Calculated properties

* Cu8 P4 Sr1 (space group I4/m, no. 87): r2SCAN worst-axis ρ_0λ 31.5 ×10⁻¹⁶ Ω m²